r2SCAN+rVV10 gives Cs4TlCa3Br12 (space group Im-3m) a band center ε_4p − E_VBM of occupied Br states of -2.31 eV.